Computed values

[a learned potential, harmonic, on a structure that the potential relaxed and DFT didn't] Sr2NaC6S2 (P3m1): ratio of the lowest phonon gap's upper edge to its lower (1 if there is no gap) by a learned potential = 1, zero-point energy by a learned potential = 101.9 meV per atom, vibrational entropy at 298 K by a learned potential = 205 J/(mol K)
[PET-OMat, harmonic, on a structure that the potential relaxed and DFT didn't] TaSr4P (P-3m1): ratio of the lowest phonon gap's upper edge to its lower (1 if there is no gap) by a learned potential = 1.07, zero-point energy by a learned potential = 19.3 meV per atom, vibrational entropy at 298 K by a learned potential = 278.4 J/(mol K)
[PET-MAD, harmonic, on a structure that the potential relaxed and DFT didn't] Rh2OS2 (Pbcn): ratio of the lowest phonon gap's upper edge to its lower (1 if there is no gap) by a learned potential = 1.21, zero-point energy by a learned potential = 56.6 meV per atom, vibrational entropy at 298 K by a learned potential = 100.5 J/(mol K)
[a learned potential, harmonic, on a structure that the potential relaxed and DFT didn't] LaCO (C2/m): ratio of the lowest phonon gap's upper edge to its lower (1 if there is no gap) by a learned potential = 3.55, zero-point energy by a learned potential = 64.8 meV per atom, vibrational entropy at 298 K by a learned potential = 69.9 J/(mol K)
[a learned potential, harmonic, on a structure that the potential relaxed and DFT didn't] Ga8Si7CO28 (P1): ratio of the lowest phonon gap's upper edge to its lower (1 if there is no gap) by a learned potential = 1.02, zero-point energy by a learned potential = 94.2 meV per atom, vibrational entropy at 298 K by a learned potential = 634 J/(mol K)
[a learned potential, harmonic, on a structure that the potential relaxed and DFT didn't] TeO2 (Pbcn): ratio of the lowest phonon gap's upper edge to its lower (1 if there is no gap) by a learned potential = 1.22, zero-point energy by a learned potential = 66.2 meV per atom, vibrational entropy at 298 K by a learned potential = 65.7 J/(mol K) [lab value: TeO2 (P41212): standard entropy 16.99 cal/(mol K) (298 K)]
[a learned potential, harmonic, on a structure that the potential relaxed and DFT didn't] IrGaBaKO6 (F-43m): ratio of the lowest phonon gap's upper edge to its lower (1 if there is no gap) by a learned potential = 1.08, zero-point energy by a learned potential = 57.9 meV per atom, vibrational entropy at 298 K by a learned potential = 215 J/(mol K)
[a learned potential, harmonic, on a structure that the potential relaxed and DFT didn't] Bi5K11O12 (Cm), element: Bi: ratio of the lowest phonon gap's upper edge to its lower (1 if there is no gap) by a learned potential = 1.29, zero-point energy by a learned potential = 39.8 meV per atom, vibrational entropy at 298 K by a learned potential = 899 J/(mol K), mean frequency of Bi's vibrations by a learned potential = 98 cm⁻¹, root-mean-square displacement of Bi along one axis at 298 K by a learned potential = 0.111 Å